With r2SCAN, we obtain for NiRhAl2 [Pmma] (remark: metallic, and in good metals electrons carry most of the heat) an electronic thermal conductivity by Wiedemann Franz at 300 K (PBEsol) of 73 W/(m K), a bulk over shear modulus of 2.88, a longitudinal sound speed of 6.31 km/s, a transverse sound speed of 3.07 km/s, a mean sound speed of 3.45 km/s, a Debye temperature of 442 K and a minimum lattice thermal conductivity of 1.3 W/(m K).